Calculated properties

compound  symmetry  method  result
RbIrF$_6$ (rubidium hexafluoroiridate(V))  #166  r2SCAN meta-GGA  unit cell volume (hexagonal axes) 392.2 Å³; number of atoms in the cell 24
FrLiMnS2  I-4m2  r²SCAN+rVV10  unit cell volume 241.4 Å³; number of formula units Z 2